DFT results

FeAcSrO4 (I4mm), point defect H_i^0, 35-atom cell, μ_i = μ_i(pure element) / DFT-r2SCAN / formation energy E_f 0.60 eV
In8Te4Se3S (P3m1), point defect Se_Te^0 (site 4 of 4), 48-atom cell, μ_i = μ_i(pure element) / HSE06+D3(BJ) (remark: doubtful: it includes the strain energy of another functional's geometry) / formation energy E_f -0.30 eV
Ba3Si4 (P42/mnm), point defect v_Si^0, under Si-rich conditions, 8i site with fractional coordinates 0.1, 0.7, 0 / DFT-r2SCAN / formation energy E_f 1.00 eV
SnCu3Cs2F12 (R-3m), point defect v_Cu^0, 36-atom cell, μ_i = μ_i(pure element) / DFT-PBEsol (remark: not the ground state; doubtful) / formation energy E_f 2.49 eV
ordered In0.125Ga0.875Sb (F-43m), point defect v_In^0, μ_In at the In-rich limit / r2SCAN+rVV10 / formation energy E_f 1.82 eV
PBr5 (Pbcm), neutral P vacancy, 48-atom cell, Br-rich / optB86b-vdW (remark: doubtful: it includes the strain energy of another functional's geometry) / formation energy E_f -1.05 eV
AuRb4I3 (Cmmm), point defect v_I^0, μ_I at the I-rich limit / r2SCAN+rVV10 / formation energy E_f 3.65 eV
ordered CuTe0.75Se0.25 (Pmn21), point defect v_Cu^0, μ_Cu at the Cu-rich limit / DFT-r2SCAN / formation energy E_f 1.05 eV